Computed values

At the r²SCAN level, Mn$_2$HS (No. 63) (remark: the magnetic order is undecided) shows a largest atomic magnetic moment of 3.44 μ_B, a μ$_{0M}$ of 0.00 T, an absolute spin polarisation at the Fermi level of 0.00 % and an E(lowest non-FM order) − E(FM) of -178 meV per magnetic atom. At the r2SCAN+rVV10 level, ordered CdTe$_{0.2}$S$_{0.8}$ (No. 119) shows an average electron effective mass of 0.14 mₑ. At the r²SCAN level, Y$_6$ScS$_8$ (No. 225) shows a bulk modulus of 88 GPa. At the r2SCAN+U level, SrBiCoSbO$_6$ (No. 4) shows a ρ$_{calc}$ of 7.38 g/cm^3 and a signed distance to the hull of all other phases (positive above) of 22 meV per atom. At the r²SCAN level, Hf$_6$IrSb$_2$ (No. 189) shows an interband imaginary permittivity ε″ at 0.5 eV of 40, an interband imaginary permittivity ε″ at 0.75 eV of 38, an interband imaginary permittivity ε″ at 1 eV of 26, an interband imaginary permittivity ε″ at 1.25 eV of 26, an interband imaginary permittivity ε″ at 1.5 eV of 27 and an interband imaginary permittivity ε″ at 2 eV of 23. According to r²SCAN, a random solid solution of Mg$_{0.5}$Zn$_{0.5}$Al$_2$O$_4$ (No. 227) has a V/N of 9.4 Å³/atom. At the r2SCAN+rVV10 level, Cs2Lu2Sb2S (I4/mmm) shows a ΔH$_f$ of -1.29 eV/atom. At the r²SCAN level, Ta$_4$Ni$_2$C (No. 227) shows a highest phonon frequency ω$_{max}$ of 704 cm^-1, an average phonon frequency of 228 cm^-1, a Debye temperature from the mean phonon frequency of 437 K, a widest phononic band gap of 377 cm^-1, a ZPE of 42.4 meV per atom and a constant-volume specific heat (Cv, 298 K) of 0.180 J/(g K).